First-principles data

[DFT-r2SCAN] sinoite (Si₂ON₂): hole polaron coupling constant α = 2.8, Fröhlich coupling constant αe = 1.1